[r2SCAN] Ni2GaAl3 (space group P-4m2): modulus of rigidity (G) = 54.4 GPa, tensile modulus = 142 GPa, Poisson's ratio = 0.31, crystal density = 4.99 g/cm³, K = 123 GPa, universal anisotropy = 0.00